Simulation summary

Ga₈Ag₂Pt in C2/m by DFT (r2SCAN) -> energy above the hull (EAH) 71 meV per atom, energy of cohesion 3.21 eV atom⁻¹, DOS at the Fermi level 0.28 per eV per atom, bare Sommerfeld coefficient 7.4 mJ/(mol K²), theoretical density 8.18 g/cm³, formation energy per atom including spin-orbit coupling -0.106 eV atom⁻¹